First-principles data

crystal	symmetry	method	remark	result
MgAl2Te4	#5	MACE-MPA-0+D3(BJ) (machine-learned potential)	-	conventional cell volume 449.3 Å³; number of atoms in the cell 14; volume per atom 32.09 Å³
LiH (lithium hydride)	#160	PET-OMat-S (machine-learned potential)	-	conventional cell volume (hexagonal axes, 12 atoms) 98.45 Å³
MgCuIn	#107	PBEsol	-	unit cell volume 106.6 Å³; number of atoms in the cell 6; volume per atom 17.76 Å³
BaAg3Si	#107	HSE06	-	volume of the conventional unit cell 236.3 Å³; number of formula units Z 2
ThRhPtSi	#63	r2SCAN	-	unit cell volume (Z = 4) 303.8 Å³; volume per atom 18.99 Å³
Ga3PAs2	#44	r2SCAN	-	cell volume 262.5 Å³; number of atoms in the cell 12
wurtzite boron phosphide	-	r2SCAN	-	volume of the conventional unit cell (4 atoms) 46.72 Å³
AlInGa8Sb10	#6	PET-OMat-S (machine-learned potential)	-	unit-cell volume 613.3 Å³; number of atoms in the cell 20
TaNb2W4Ru	#166	HSE12s	-	unit cell volume (hexagonal axes) 387.3 Å³; number of atoms in the cell 24
AuS (gold monosulfide)	#186	PBE	-	cell volume 90.65 Å³; number of formula units Z 2
Be3ZnPo2Te2	C2	r²SCAN+rVV10	-	unit-cell volume 400.3 Å³; number of atoms in the cell 16; volume per atom 25.02 Å³
LuCu3ZnS4	#26	r2SCAN	-	conventional cell volume 318.4 Å³; number of atoms in the cell 18
RbNiBr3 (rubidium nickel tribromide)	#194	r²SCAN+rVV10	not the ground state	cell volume (10 atoms) 281.5 Å³; volume per atom 28.15 Å³
Au6Si	#166	HSEsol	-	conventional cell volume (hexagonal axes) 352.0 Å³; number of formula units Z 3
VReS2Te2	P-6m2	PBE+D3(BJ)	-	cell volume V 112.4 Å³; number of formula units Z 1
fergusonite YNbO4	C2/c	HSEsol	-	unit cell volume 285.6 Å³; number of formula units Z 4; volume per atom 11.90 Å³
Mn3Si (trimanganese silicide)	#223	PBE	-	volume of the unit cell 88.88 Å³; number of formula units Z 2
ScCuSe2	P-421m	HSE06	-	conventional cell volume (Z = 2) 162.8 Å³
Na3BrI2	#139	PET-MAD-S 1.6 (machine-learned potential)	-	unit-cell volume (Z = 2) 372.1 Å³; volume per atom 31.01 Å³
SbO2 (antimony tetroxide)	#33	PET-OMat (a learned potential that was trained on PBE), at its own relaxed structure and not DFT's	-	unit-cell volume (24 atoms) 325.7 Å³
MgNiIn4Al4F30	P-1	r²SCAN+rVV10	-	unit cell volume (80 atoms) 935.2 Å³
YPSe4	#2	rVV10	-	unit cell volume (Z = 2) 327.6 Å³; volume per atom 27.30 Å³
Sc6MoO12	R-3	r2SCAN	-	unit cell volume (hexagonal axes) 644.1 Å³; number of formula units Z 3
ZrTiO4 (zirconium titanate)	#65	SevenNet-l3i5+D3(BJ) (machine-learned potential)	-	unit cell volume 141.9 Å³; number of atoms in the cell 12; volume per atom 11.83 Å³
cadmium dolomite (MgCdC2O6)	-	PBE	-	cell volume V (hexagonal axes) 322.4 Å³; number of formula units Z 3; volume per atom 10.75 Å³
InGa3PBi3	#156	r²SCAN+SOC	-	cell volume 244.8 Å³; number of atoms in the cell 8
Fe4AlGe	#12	r2SCAN	-	cell volume V 148.9 Å³; number of formula units Z 2
TiO2 (titanium dioxide)	#122	rigid-ion Morse (force field)	-	unit cell volume 279.3 Å³; number of formula units Z 4
AgFe3F10	#9	PBE+U	-	cell volume V 880.9 Å³; number of formula units Z 4
Sc7InN8	#123	PBEsol	-	conventional cell volume 181.3 Å³; number of atoms in the cell 16
B4NP2As	#6	HSE06	-	unit cell volume 83.93 Å³; number of atoms in the cell 8; volume per atom 10.49 Å³
Li2HgPb	P63/mmc	PBEsol	-	conventional cell volume (Z = 2) 182.8 Å³; volume per atom 22.85 Å³